formula, space group, system, functional, result, experimental value
La4SeS5, Immm, -, r²SCAN+rVV10 shifted to the HSE06 gap, n(0) 2.44; ε_∞ 5.97; 589 nm refractive index 2.64; birefringence Δn at long wavelengths 0.016; optical anisotropy Δn (589 nm) 0.073; lowest photon energy with direct absorption coefficient α_dir ≥ 1 μm⁻¹ 2.34 eV, -
ordered Hf₀.₅Zr₀.₅S₃, No. 6, 300 K, r²SCAN+rVV10, phonon thermal conductivity in the a direction inside one 100 nm grain 6.1 W/(m·K); lattice thermal conductivity κ_L of an individual 100 nm crystallite along the b axis 12 W/(m·K); phonon thermal conductivity in the c direction inside one 100 nm grain 0.73 W/(m·K), -
CePt₃Al₂, No. 191, -, r²SCAN, electric field gradient V_zz at Al -2.54 ×10²¹ V/m²; aluminum electric field gradient (EFG) asymmetry parameter 0.02; modulus of the aluminum nuclear quadrupole coupling e²Qq/h 9.01 MHz; highest pure quadrupole resonance frequency of aluminum 2.70 MHz, -
Ba₄SrSb₃O₁₂, No. 229, -, r²SCAN, DOS at E_F 0.11 per eV per atom, -
tetragonal SrTiO₃, -, -, r²SCAN, energy above hull (E_hull) 0.0 meV/atom; atomisation energy per atom 6.45 eV/atom; mass density 5.11 g/cm³, "SrTiO3 (cubic, Pm-3m): density = 5.11 g/cm³"
TaS₅, No. 11, -, r²SCAN+rVV10, formation energy per atom -0.54 eV/atom, -
Cu₂CaSiS₄, No. 121, -, HSE, theoretical E_g 3.05 eV, -
CaMg, Pm-3m, -, r²SCAN, elastic shear modulus 15.7 GPa; modulus of elasticity 39.4 GPa; Poisson's ratio 0.25; mass density 1.71 g/cm³; incompressibility K 26.6 GPa; Ranganathan–Ostoja-Starzewski anisotropy index 3.5, -
Sc₂PtIn₈, No. 123, -, r²SCAN, (ρλ)_max (worst transport axis) 30.7 ×10⁻¹⁶ Ω m², -
Ba₂GeSb₄S₁₀, No. 135, "Sb on the Ge site, at the chemical potential limit most favorable to the defect", r²SCAN+rVV10 with HSE06 band edges, defect formation energy of the +1 charge state for E_F at the valence band edge -0.20 eV; defect formation energy of the 0 charge state for E_F at the valence band edge 1.13 eV; defect formation energy of the -1 charge state for E_F at the valence band edge 2.18 eV, -
Ti₂Si, No. 140, -, PBEsol+DMFT, largest long-lived d-shell local moment in the paramagnetic state 0.089 μB; maximum instantaneous local moment of a d shell 1.645 μB; quasiparticle mass enhancement factor m*/m_b 1.170, -
KAgAu₂F₈, No. 82, -, r²SCAN shifted to the HSE06 gap, n(0) 1.82; ε_∞ 3.30; 589 nm refractive index 1.93; birefringence Δn at long wavelengths 0.392; optical anisotropy Δn (589 nm) 0.520; V_d 7.2, -